1. Na3Mg(CO3)2Cl in Fd-3, #203: r2SCAN (remark: without LO-TO splitting) highest phonon wavenumber at q = 0 (without LO–TO splitting) 1566 cm-1
2. TlLa2I2 in R-3m, #166: r2SCAN net spin moment 0.00 μB per atom